Computed values

At the r²SCAN+U shifted to the HSE06 gap level, AgNi$_2$GaF$_8$ (space group #65) shows a photon energy at which the direct absorption coefficient reaches 1 μm⁻¹ of 3.81 eV, a calculated onset–gap separation (E$_{onset}$ − E$_{gap}$) of 0.48 eV, a photon energy at which the direct absorption coefficient reaches 10 μm⁻¹ of 5.26 eV, an optical absorption coefficient for vertical transitions at a wavelength of 589 nm of 0.00 per μm and a theoretical maximum power conversion efficiency of a 0.5 μm thick solar cell from direct absorption of 0.2 %.
According to r²SCAN+rVV10, amorphous indium tin oxide (Sn/(In+Sn) = 0.25) (remark: a learned potential made the glass) has a minimum thermal conductivity at 300 K (Cahill-Pohl model) of 0.88 W/m-K, a Cahill-Pohl minimum thermal conductivity at high temperature of 0.97 W/m-K, a compressional wave velocity of 4.84 km s⁻¹ and a transverse sound velocity v$_t$ of 2.45 km s⁻¹.
According to DFT-LDA, HfCu$_4$Al (space group #216) has a V/N of 13.0 Å3/atom.
At the r²SCAN level, Sr6Rh2Ag (space group P-31m) shows a plasma energy of 2.19 eV, a root-mean-square Fermi velocity of 3.47 ×10⁵ m/s, a ρ$_{0λ}$ product of 38.0 ×10⁻¹⁶ Ω m², a lowest Drude plasma frequency of 2.07 eV, a largest principal value of ω$_p$ of 2.25 eV and a ρλ along the most favorable axis of 36.8 ×10⁻¹⁶ Ω m².
At the r²SCAN level, LiIn$_2$GaF$_6$ (space group #225) shows a V/N of 13.7 Å3/atom.
At the r²SCAN+U+rVV10 level, V$_3$BrCl$_7$ (space group #8) shows a shortest V–Cl bond length of 2.35 angstrom and a shortest V–Br bond length of 2.60 angstrom.
At the r²SCAN + spin-orbit coupling level, holes in lithium hexathiohypodiphosphate (space group #164) shows a Seebeck coefficient at 600 K and a carrier concentration of 1e+18 cm⁻³ of 626 μV/K, a Seebeck coefficient at 600 K and a carrier concentration of 1e+19 cm⁻³ of 428 μV/K, a Seebeck coefficient at 600 K and a carrier concentration of 1e+20 cm⁻³ of 236 μV/K and a Seebeck coefficient at 600 K and a carrier concentration of 1e+21 cm⁻³ of 76 μV/K.
According to derived from HSE06, and from the study of self-trapping (r²SCAN, with the carrier's self-interaction removed), with any spin-orbit correction, β-zinc pyrovanadate (space group #12) has a calculated E$_g$ (incl. any SOC shift) − STH level depth of 1.85 eV.